Q: What does r2SCAN+U give for Co4B6O13 (I-43m)?
A: The dE_g/dP is -8.5 meV/GPa, the calculated change in band gap per unit volumetric strain is 1.68 eV, the calculated change in the smallest direct energy gap per unit volumetric strain is 1.45 eV, the d(log moment)/d(log volume) is 0.09 and the bulk modulus −V(∂P/∂V) is 197 GPa.

Task: estimate the PET-OMAD-S+D3(BJ) (machine-learned potential) result for ordered W0.25Mo0.75S2 (No. 187).
Answer: bulk elastic modulus 81 GPa